Q: What does HSE give for the (100) surface of Sr2ZnAsP in Cmc21 (ending in Sr2ZnAsP over Sr2ZnAsP, from the bulk band edges)?
A: The surface electron affinity (EA) is 2.49 eV.

Q: What does r²SCAN give for a (110)-oriented slab of Sc2RuSn (thickness t ≈ 9 Å (ordered-cell indices))?
A: The DOS near E_F (about ±0.2 eV) is 0.749 states/eV per atom.